{"compound": "zirconium molybdenum germanide ZrMoGe", "space_group": "No. 62", "method": "r2SCAN", "unit cell volume [Å³]": 209.6, "number of formula units Z": 4}
{"compound": "nickel boride Ni₂B", "space_group": "No. 139", "method": "r2SCAN", "unit cell volume (6 atoms) [Å³]": 55.86}
{"compound": "lithium niobium telluride LiNb₂Te₄", "space_group": "No. 164", "method": "r2SCAN+D4", "unit cell volume [Å³]": 174.9, "number of formula units Z": 1}
{"compound": "SnLi₂SeS₂", "space_group": "No. 36", "method": "HSE06", "volume of the unit cell [Å³]": 561.8, "number of formula units Z": 4}
{"compound": "Ir-Au-Cd-In compound IrAuCd₂In₂", "space_group": "No. 123", "method": "PBEsol", "unit cell volume (Z = 4) [Å³]": 525.0}
{"compound": "aluminum fluoride AlF₃", "space_group": "No. 160", "method": "r2SCAN", "unit-cell volume (hexagonal axes, 36 atoms) [Å³]": 474.5}
{"compound": "SrHF", "space_group": "No. 216", "method": "PBE", "unit cell volume [Å³]": 202.5, "number of formula units Z": 4, "volume per atom [Å³]": 16.88}
{"compound": "As₁₀Te₃", "space_group": "No. 166", "method": "r2SCAN+D3(BJ)", "unit cell volume (hexagonal axes) [Å³]": 926.8, "number of atoms in the cell": 39}
{"compound": "yttrium nickel tin germanide Y₄Ni₂SnGe₄", "space_group": "No. 12", "method": "r2SCAN", "unit cell volume (Z = 2) [Å³]": 438.5, "volume per atom [Å³]": 19.93}
{"compound": "calcium rhenium silicide CaRe₂Si₂", "space_group": "No. 139", "method": "PBEsol", "cell volume [Å³]": 169.9, "number of atoms in the cell": 10, "volume per atom [Å³]": 16.99}
{"compound": "Pb2CdSn2S5", "space_group": "R-3m", "method": "r2SCAN", "volume of the unit cell (hexagonal axes) [Å³]": 735.3, "number of formula units Z": 3}
{"compound": "yttrium iridium silicide Y₅Ir₂Si", "space_group": "No. 140", "method": "r2SCAN", "volume of the unit cell (Z = 4) [Å³]": 768.0}
{"compound": "La3Sn", "space_group": "Pm-3m", "method": "r2SCAN+rVV10", "unit cell volume (4 atoms) [Å³]": 125.8}
{"compound": "titanium palladium silicide Ti₂PdSi₂", "space_group": "No. 71", "method": "HSE03", "unit cell volume [Å³]": 148.3, "number of formula units Z": 2}
{"compound": "YZr3Al8", "space_group": "R3m", "method": "optB88-vdW", "cell volume V (hexagonal axes, 36 atoms) [Å³]": 668.2, "volume per atom [Å³]": 18.56}
{"compound": "In-Sn compound InSn", "space_group": "No. 221", "method": "MACE-MPA-0 (machine-learned potential)", "cell volume (2 atoms) [Å³]": 54.69}